Computed values

Crystal, Space group, Case, Theory, Result
MnSbSe4, P2/m, -, r²SCAN+rVV10, energy above the convex hull 37 meV atom⁻¹; cohesion energy 3.27 eV/atom; density of states at the Fermi level 0.36 per eV per atom; bare Sommerfeld coefficient 5.04 mJ/(mol K²); crystal density 5.75 g/cm³; heat of formation with spin-orbit effects included -0.423 eV/atom
tetragonal Ti₅NbCo₄, P4/mmm, -, PBEsol+DMFT, electronic specific heat coefficient 46.98 mJ/(mol K²)
monoclinic Sc₃SbSe₂, C2/c, -, r2SCAN, energy above the convex hull 42 meV atom⁻¹; cohesion energy 4.85 eV/atom; density of states at the Fermi level 0.52 per eV per atom; bare Sommerfeld coefficient 7.32 mJ/(mol K²); crystal density 5.20 g/cm³; heat of formation with spin-orbit effects included -1.565 eV/atom
monoclinic Sc₉V₃Mo₈Ge₄Si₁₂, Pm, element: Ge, "a learned potential, harmonic, at constant volume, on a structure that the potential relaxed and DFT didn't", harmonic vibrational heat capacity at T = 298 K using a machine-learning force field (MLFF) 781 J/(mol K)
tetragonal Y₅Mg₅Fe₄Al₁₂Si₆, P4/mmm, -, r2SCAN, energy above the convex hull 126 meV atom⁻¹; cohesion energy 4.04 eV/atom; density of states at the Fermi level 0.33 per eV per atom; bare Sommerfeld coefficient 25.0 mJ/(mol K²); crystal density 3.79 g/cm³
orthorhombic Pt₃ScO₆, Cmmm, -, r2SCAN, energy above the convex hull 108 meV atom⁻¹; cohesion energy 5.14 eV/atom; density of states at the Fermi level 0.26 per eV per atom; bare Sommerfeld coefficient 6.1 mJ/(mol K²); crystal density 10.35 g/cm³; heat of formation with spin-orbit effects included -1.334 eV/atom
tetragonal YTa₂Ge₂, I4/mmm, -, r2SCAN, energy above the convex hull 46 meV atom⁻¹; cohesion energy 6.16 eV/atom; density of states at the Fermi level 0.30 per eV per atom; bare Sommerfeld coefficient 3.55 mJ/(mol K²); crystal density 10.2 g/cm³; heat of formation with spin-orbit effects included -0.601 eV/atom
tetragonal La₂Rh₄InGe₃, P-4m2, -, r2SCAN, energy above the convex hull 34 meV atom⁻¹; cohesion energy 5.24 eV/atom; density of states at the Fermi level 0.66 per eV per atom; bare Sommerfeld coefficient 15.6 mJ/(mol K²); crystal density 8.80 g/cm³
monoclinic Ga₄TiO₈, C2/m, -, r2SCAN, heat capacity at constant volume (50 K) 25 J/(mol K); heat capacity at constant volume (100 K) 86 J/(mol K); heat capacity at constant volume (200 K) 182 J/(mol K); heat capacity at constant volume (298 K) 237 J/(mol K); heat capacity at constant volume (600 K) 296 J/(mol K); heat capacity at constant volume (1000 K) 313 J/(mol K)
Pt2Pd2Cd, Immm, -, PBEsol+DMFT, electronic specific heat coefficient 9.745 mJ/(mol K²)
ScMg3Ag2, Pmc21, -, r2SCAN, energy above the convex hull 24 meV atom⁻¹; cohesion energy 2.64 eV/atom; density of states at the Fermi level 0.53 per eV per atom; bare Sommerfeld coefficient 7.44 mJ/(mol K²); crystal density 4.57 g/cm³
LaNi2Al9, P6/mmm, -, r2SCAN, energy above the convex hull 38 meV atom⁻¹; cohesion energy 4.20 eV/atom; density of states at the Fermi level 0.43 per eV per atom; bare Sommerfeld coefficient 12.2 mJ/(mol K²); crystal density 4.02 g/cm³